Calculated properties

formula, space group, system, theory, result, measured
GaRu2Ta3, P4/mmm, -, r²SCAN, frequency of the lowest Γ-point optical mode (negative values denote imaginary frequencies) 65.03 cm-1, -
ordered Ga0.5In0.5N, R3m, -, GGA-PBEsol, frequency of the lowest Γ-point optical mode (negative values denote imaginary frequencies) 102.5 cm-1, -
SnCdNa2, P63/mmc, -, r²SCAN, ρ_calc 4.23 g/cc; energy above the convex hull of competing phases -58 meV atom⁻¹; cohesive energy per atom 1.90 eV per atom; density of states at the Fermi energy 0.06 per eV per atom, -
AcCeBa3O6, P3m1, -, HSE, computed direct band gap 1.40 eV, -
MgAgF3, R-3c, -, HSE, computed direct band gap 4.70 eV, -
SrLiP, Pnma, -, HSE, computed energy gap 1.9 eV, -
SrIrB, P-6m2, -, r²SCAN, width of the photon-energy interval showing hyperbolic behaviour 0.38 eV; C* (CIE L*C*h) 9; CIELAB lightness 71; a* -7; color coordinate b* -6; minimum plasma frequency over polarization directions 1.69 eV, -
zinc-blende AlAs, F-43m, at 2 GPa, WC, electron band mass 0.30 m_0, "AlAs (F-43m) at ambient pressure: electron mass = 0.71 m_e (density-of-states, X minimum)"